Calculated properties

BaYPdNiO5 in P4mm (at 7.5 GPa) was studied in PBEsol+DMFT, where its electronic heat capacity coefficient γ equals 14.913 mJ/(mol K²).
cubic TaCo2 in Fd-3m (under biaxial strain of +0.75% in the (001) plane) was studied in PBEsol+DMFT, where its electronic heat capacity coefficient γ equals 17.832 mJ/(mol K²).
Within PBEsol+DMFT, orthorhombic V5Cu in Cmmm is found to have an electronic heat capacity coefficient γ of 19.806 mJ/(mol K²).
tetragonal Sc2PdSb3 in P-4m2 was studied in PBEsol+DMFT, where its electronic heat capacity coefficient γ equals 7.878 mJ/(mol K²).
The (100) surface of V2Pd in P4/nmm (4.4 Å film) was studied in PBEsol+DMFT, where its electronic heat capacity coefficient γ equals 8.349 mJ/(mol K²).
Within PBEsol+DMFT, tetragonal ScRhPtSn in I-4m2 is found to have an electronic heat capacity coefficient γ of 3.076 mJ/(mol K²).
Within PBEsol+DMFT, L12 PtNi3 in Pm-3m is found to have an electronic heat capacity coefficient γ of 38.112 mJ/(mol K²).
Within PBEsol+DMFT, ZrNi2Sb in P63/mmc is found to have an electronic heat capacity coefficient γ of 8.552 mJ/(mol K²).
Ti6GaN in R-3 was studied in PBEsol+DMFT, where its electronic heat capacity coefficient γ equals 24.936 mJ/(mol K²).
tetragonal Co2Pt2PdNi in P4mm was studied in PBEsol+DMFT, where its electronic heat capacity coefficient γ equals 108.66 mJ/(mol K²).
Within PBEsol+DMFT, tetragonal SrNi2SiGe in I4mm is found to have an electronic heat capacity coefficient γ of 8.255 mJ/(mol K²).
SnTi2CGe2 in I-4m2 was studied in PBEsol+DMFT, where its electronic heat capacity coefficient γ equals 7.464 mJ/(mol K²).